First-principles data

| crystal | symmetry | theory | result |
|---|---|---|---|
| tetragonal CuGa5Te8 | P-42m | r2SCAN+rVV10 | rms displacement along one axis at 298 K (Cu) 0.134 Å; rms displacement along one axis at 298 K (Ga) 0.113 Å; rms displacement along one axis at 298 K (Te) 0.109 Å |
| monoclinic Na2C3O2 | C2/c | r2SCAN meta-GGA | rms displacement along one axis at 298 K (Na) 0.140 Å; rms displacement along one axis at 298 K (C) 0.125 Å; rms displacement along one axis at 298 K (O) 0.135 Å |
| KMgBO3 | P213 | r2SCAN meta-GGA | rms displacement along one axis at 298 K (K) 0.119 Å; rms displacement along one axis at 298 K (Mg) 0.091 Å; rms displacement along one axis at 298 K (B) 0.091 Å; rms displacement along one axis at 298 K (O) 0.104 Å |